First-principles data

[revTPSS] Re2MoS5Te [Cm] (remark: doubtful: it includes the strain energy of another functional's geometry): energy of mixing from Mo3S5Te and Re3S5Te in the Cm structure = 9.122 meV/atom